DFT results

When AlB3P4 (No. 215) is calculated with PBEsol, the volume of the conventional unit cell (Z = 1) is 109.4 Å³.
When EuYBrF4 (I4/mmm) is calculated with r²SCAN, the volume of the conventional unit cell (Z = 4) is 520.0 Å³ and the volume per atom is 18.57 Å³.
When LaAuSb (P63/mmc) is calculated with r²SCAN, the volume of the conventional unit cell (Z = 4) is 326.0 Å³.
When NiAs-type IrSn (P63/mmc) is calculated with r²SCAN, the volume of the conventional unit cell (Z = 2) is 77.64 Å³.
We ran r²SCAN on U2SiAs (No. 12) and found that its volume of the conventional unit cell (16 atoms) is 375.0 Å³.
When KScS2 (P-3m1) is calculated with LDA, the volume of the conventional unit cell is 86.55 Å³ and the number of atoms in the cell is 4.
When RuIrSe4 (No. 10) is calculated with rVV10, the volume of the conventional unit cell (6 atoms) is 125.2 Å³.
We ran r²SCAN on MnFe4Co2Ni (No. 139) and found that its volume of the conventional unit cell (16 atoms) is 185.7 Å³.
When Pt6Cu2Zn (No. 69) is calculated with HSE06, the volume of the conventional unit cell is 513.4 Å³ and the number of atoms in the cell is 36.
When SnSiC2 (No. 115) is calculated with MACE-MPA-0 (machine-learned potential), the volume of the conventional unit cell is 53.16 Å³ and the number of formula units Z is 1.
We ran r²SCAN+U on Mg8Ni15CrO24 (No. 35) and found that its volume of the conventional unit cell is 887.0 Å³ and its number of atoms in the cell is 96.
We ran r²SCAN on Nb2TiMo (Cmm2) and found that its volume of the conventional unit cell (Z = 2) is 136.3 Å³ and its volume per atom is 17.04 Å³.